When PtTh$_{3}$H$_{4}$O$_{4}$ (P4/mmm) is calculated with r²SCAN (remark: the magnetic order is undecided), the total spin moment is 0.85 μB per formula unit. We ran r²SCAN on ZnW2O6 (P21/c) and found that its magnetic moment is 0.00 μB per formula unit. We ran r²SCAN on In$_{4}$Si (P-43m) and found that its total magnetic moment is 0.00 μB/formula unit. When SrNi2As2 (I4/mmm) is calculated with r²SCAN+rVV10, the magnetic moment is 0.00 μB/formula unit. When ThTe3 (P21/m) is calculated with rev-vdW-DF2, the magnetic moment is 0.00 μB per formula unit. When Ba$_{3}$(BO$_{3}$)As (P6$_{3}$/mmc) is calculated with r²SCAN0, the net magnetic moment is 0.00 μB/formula unit. We ran r²SCAN on Ni$_{3}$PtSi$_{4}$ (P2$_{1}$/m) and found that its net magnetic moment is 0.00 μB/formula unit. When BiBr3 (P21/c) is calculated with HSE06+D3, the total spin moment is 0.00 μB per formula unit.